Computed values

Formula	Space group	Theory	Remark	Energy liberated by reaction with solid Al [eV per Al atom]
Y4CoSe3	P2/c	r²SCAN	the crystal is unstable	1.57